First-principles data

DFT (PBEsol) gives rhombohedral ordered Sn$_{1.5}$Si$_{2.5}$C$_3$ (space group R3m, #160) an energy of formation of 0.8 eV/atom.

Measurements on Sr2TiO4 (I4/mmm) find a formation enthalpy of -2287.4 kJ/mol (298 K). DFT (PBEsol) gives Sr2TiO4 (space group Pbam) an energy of formation of -3.0 eV/atom.

r²SCAN+rVV10 predicts that trigonal GeSbSe (space group P-3m1, #164) has an energy of formation of -0.1 eV/atom.

DFT (r2SCAN) gives monoclinic Zn$_{11}$AuSc (space group C2/m, #12) an energy of formation of -0.2 eV/atom.

DFT (r2SCAN) predicts that monoclinic Ga$_3$Se$_2$S$_2$ (space group C2/m, #12) has an energy of formation of -0.5 eV/atom.

DFT (PBEsol) predicts that orthorhombic AlCu$_2$B$_2$ (space group Cmmm, #65) has an energy of formation of 0.2 eV/atom.

DFT (r2SCAN) predicts that tetragonal SnTiMg$_2$ (space group P4/mmm, #123) has an energy of formation of -0.2 eV/atom.

MS2 predicts that tetragonal Ir$_6$CrTa (space group P4/mmm, #123) (remark: doubtful: it includes the strain energy of another functional's geometry) has an energy of formation of -0.4 eV/atom.

DFT (r2SCAN) gives Cs3K2TlF6 (space group C2/m) an energy of formation of -2.7 eV/atom.

MACE-MPA-0 (machine-learned potential) gives tetragonal BiSn$_3$Cd$_2$Au$_4$Sb$_2$ (space group I-42m, #121) an energy of formation of -0.1 eV/atom.

Measurements on NbC (Fm-3m) find a formation enthalpy of -138.1 kJ/mol (cubic, 298 K). DFT (r2SCAN) gives cubic niobium(IV) carbide an energy of formation of -0.6 eV/atom.

DFT (r2SCAN) predicts that tetragonal InMg$_2$La$_5$ (space group I4/mmm, #139) has an energy of formation of -0.2 eV/atom.

DFT (r2SCAN) gives InNbO4 (space group C2/m) an energy of formation of -2.5 eV/atom.

r²SCAN+rVV10 predicts that trigonal CdTl$_2$O$_2$ (space group P-3m1, #164) has an energy of formation of -0.9 eV/atom.

DFT (r2SCAN) gives tetragonal Fe$_2$W$_4$Ge (space group I4/mmm, #139) an energy of formation of 0.0 eV/atom.

In the lab, LaSi2 (I41/amd) shows a formation enthalpy of -183 kJ/mol (298 K). DFT (r2SCAN) predicts that α-ThSi2-type lanthanum disilicide (space group I4$_1$/amd, #141) has an energy of formation of -0.7 eV/atom.